DFT results

| Crystal | Symmetry | Functional | E above hull [meV per atom] | Energy of cohesion [eV/atom] | Electronic DOS g(E$_F$) [per eV per atom] | Bare Sommerfeld coefficient [mJ/(mol K²)] | Mass density [g/cm3] | E$_{form}$ (SOC) [eV/atom] |
|---|---|---|---|---|---|---|---|---|
| Au-Sn compound Au$_3$Sn$_2$ | Fdd2 | r²SCAN | 60 | 3.40 | 0.25 | 3.00 | 13.01 | -0.039 |
| lithium uranium titanium sulfide Li$_4$U$_3$TiS$_8$ | R$\bar{3}$m | r²SCAN | 51 | 4.88 | 0.41 | 15.4 | 5.42 | -1.688 |